Pb₂MgS₃ [#164] by HSE06 => computed band gap 0.9 eV
RuPdPt₂ [#123] by r²SCAN => shear modulus 103 GPa, Young's modulus 274 GPa, Poisson ratio 0.32, density 16.9 g/cm³, hydrostatic bulk modulus 258 GPa, universal anisotropy index 0.17
Ti₂AlC MAX phase, evaluated at temperature T = 600 K by r²SCAN => median free path (heat carriers) 21 nm, median speed (heat carriers) 3.6 km/s, median lifetime (heat carriers) 5.6 ps
Ta₂IrCo₅ [#38] by PET-OMat-S (machine-learned potential) => lowest optical phonon at the zone centre (negative if imaginary) 84.55 cm⁻¹